compound, space group, case, method, remark, result, measured
Al2RhSr2, "R-3m, #166", -, r2SCAN, -, principal EFG component Vzz at the Al site 3.93 ×10²¹ V/m²; ηQ(Al) 0.00; magnitude of CQ(Al) 13.9 MHz; maximum aluminum nuclear quadrupole resonance (NQR) frequency 4.18 MHz, -
CuBaKBr4, "P21/m, #11", -, r2SCAN+rVV10, -, magnitude of CQ(Ba) 39.0 MHz; maximum barium nuclear quadrupole resonance (NQR) frequency 21.8 MHz; principal EFG component Vzz at the Cu site -0.66 ×10²¹ V/m²; ηQ(Cu) 0.58; magnitude of CQ(Cu) 3.49 MHz; maximum copper nuclear quadrupole resonance (NQR) frequency 1.84 MHz, -
Tl2TeS3, "Pnma, #62", -, r2SCAN+rVV10, -, Tl root mean square displacement (1D RMSD) at 298 K 0.163 angstrom; Te root mean square displacement (1D RMSD) at 298 K 0.125 angstrom; S root mean square displacement (1D RMSD) at 298 K 0.146 angstrom, -
Be4B, P4/nmm, -, r2SCAN, -, real permittivity ε′ at 633 nm 0.29; imaginary part of the relative permittivity at 633 nm 7.6, -
Bi(SO3)F, P21/m, electrons, HSE06+SOC, -, absolute Seebeck coefficient S(T = 300 K) at doping level N = 1e+18 cm⁻³ -584 μV K⁻¹; absolute Seebeck coefficient S(T = 300 K) at doping level N = 1e+19 cm⁻³ -386 μV K⁻¹; absolute Seebeck coefficient S(T = 300 K) at doping level N = 1e+20 cm⁻³ -193 μV K⁻¹; absolute Seebeck coefficient S(T = 300 K) at doping level N = 1e+21 cm⁻³ -63 μV K⁻¹, -
ZnPtRuZr, "F-43m, #216", -, r2SCAN, -, average Zr Bader charge 1.75 e; average Ru Bader charge -0.71 e; average Pt Bader charge -1.38 e; average Zn Bader charge 0.35 e, -
AlCuCa, "Pnma, #62", -, r2SCAN, -, "abs. cross section per particle volume (small sphere in water, 400–700 nm) 18 μm²/μm³; abs. cross section per particle volume (small sphere in water, 700–1350 nm) 3.9 μm²/μm³", -
Al4CdAs4S, "R3m, #160", "Zn on the Al site (Zn_Al) (site 3 of 4), substitution level 1/16", PBEsol, -, substitution energy E_sub 1.3 eV, -
InCaKCl6, "P-31c, #163", -, r2SCAN, -, "bandgap (r2SCAN, SOC not included) 4.53 eV", -
Al6Pb4O12Te, "I-43m, #217", -, PBEsol0, -, theoretical bandgap energy 3.8 eV, -
Co5Fe6Mn, "Cmmm, #65", -, r2SCAN, -, Mn 3d PDOS at EF (states/eV/Mn atom) 1.04; Fe 3d PDOS at EF (states/eV/Fe atom) 0.38; Co 3d PDOS at EF (states/eV/Co atom) 0.25, -
Sc3S2, R-3m, -, HSE06, -, maximum absolute local magnetic moment on Sc (atomic-sphere integration) 0.19 Bohr magnetons, -
orthorhombic perovskite ScYO3, -, -, r2SCAN, -, mean static relative permittivity εs 25.4; mean polar optical phonon energy 71 meV; mean phonon energy 42 meV, ScYO3 (amorphous): static permittivity 17 (film)
IrRu3V2, "P2/m, #10", -, r2SCAN, -, net spin moment 0.0 μB per atom, -
"melt-quenched amorphous In–Ga–Zn–O (14.3 at.% In, 14.3 at.% Ga, 14.3 at.% Zn and 57.1 at.% O)", -, In vacancy (V_In), HSE06, this method missed its lab check; a learned potential made the glass; only 2 of 6 sites gave a value, "σ of the vertical level E − EV over sites, q = -3 → -2 0.06 eV", -
SrBa4B3N6, "Im-3m, #229", -, r2SCAN, -, minimum B–N interatomic distance 1.36 angstrom; minimum Sr–N interatomic distance 2.65 angstrom; minimum Ba–N interatomic distance 2.90 angstrom, -
Ca2SiN2, Cmce, -, r2SCAN, -, average Ca Bader charge 1.46 e; average Si Bader charge 1.43 e; average N Bader charge -2.17 e, -
akimotoite (MgSiO3), R-3, -, r2SCAN, -, energy separation between the two highest valence bands 0.00 eV, -
Cu9Mn3La2As7, "P-6, #174", -, r2SCAN, -, interband ε2 at 0.5 eV 11; interband ε2 at 0.75 eV 11; interband ε2 at 1 eV 13; interband ε2 at 1.25 eV 19; interband ε2 at 1.5 eV 22; interband ε2 at 2 eV 25, -
B19 PdTi, "Pmma, #51", "(1 0 0) surface plane, top layer PdTi, then PdTi", r2SCAN, -, perpendicular relaxation of the outermost palladium atoms away from the slab's central plane 0.01 angstrom; perpendicular relaxation of the outermost titanium atoms away from the slab's central plane -0.13 angstrom, -
bulk 2H-WS2, -, "Co diffusing interstitially, neutral, unpaired electrons: 1", HSE06, -, migration energy barrier Em parallel to the (0 0 1) plane 0.91 eV, -
GaIn4RhY, "P4/mmm, #123", -, r2SCAN, -, "number of electrons in occupied 5p states per In atom 1.9; indium 5p band centre (filled states only, Fermi level at zero) -3.50 eV; number of electrons in occupied 4s states per Ga atom 1.2; gallium 4s band centre (filled states only, Fermi level at zero) -6.20 eV; number of electrons in occupied 4p states per Ga atom 2.1; gallium 4p band centre (filled states only, Fermi level at zero) -3.02 eV", -
SmCo3Ga2, P6/mmm, -, r2SCAN, -, μ_net without 4f moments 0.00 μB per formula unit, -
cubic ZrO2(110)/cubic GaAs(110) interface, -, -, r2SCAN+rVV10, -, work of separation W_sep 0.710 J m⁻²; shortest nearest-neighbour distance across the interface 1.84 angstrom; interface dipole -0.499 eV, -
Cs2Sr2BiSb, P4mm, -, HSE06, -, theoretical bandgap energy 1.6 eV, -
NbO5As, "P4/n, #85", -, HSE06, -, theoretical bandgap energy 4.8 eV, -
Ta4Pt4SiGe3, Cm, -, r2SCAN, -, mean atomic volume 16 Å3/atom, -
AlAg, "P4/mmm, #123", "(1 0 0) surface plane, film thickness 10.0 Å", r2SCAN, doubtful, DOS near EF (about ±0.2 eV) 0.305 states/eV per atom, -
IrFe6Ge, "R-3m, #166", -, r2SCAN, -, principal EFG component Vzz at the Ge site 0.93 ×10²¹ V/m²; ηQ(Ge) 0.00; magnitude of CQ(Ge) 4.42 MHz; maximum germanium nuclear quadrupole resonance (NQR) frequency 0.737 MHz, -
C3HF6KO4S2, "C2/c, #15", -, HSE06, -, theoretical direct band gap 6.65 eV; bandgap calculated with spin–orbit coupling (SOC) 6.58 eV, -
Al3RhNb2, "P63/mmc, #194", "neutral Nb-on-Rh antisite defect (Nb_Rh), 36-site supercell, all Δμ = 0 relative to the elemental phases", WC, doubtful: it includes the strain energy of another functional's geometry, formation energy 2.9 eV, -
SnY2Se, "R-3m, #166", -, r2SCAN+rVV10, -, "resistivity × MFP, worst axis 53.9 ×10⁻¹⁶ Ω m²", -